Calculated properties

α-quartz GeO2 (P3121, #152) by LAK => E_form -1.8 eV/atom [experiment: formation enthalpy -551 kJ/mol (hexagonal, 298 K)]
PrBi2O4Cl (P4/mmm, #123) by DFT (r2SCAN) => O 2p PDOS per atom integrated over occupied states 4.9, occupied O 2p band centre relative to the VBM -1.94 eV, Cl 3p PDOS per atom integrated over occupied states 5.6, occupied Cl 3p band centre relative to the VBM -1.67 eV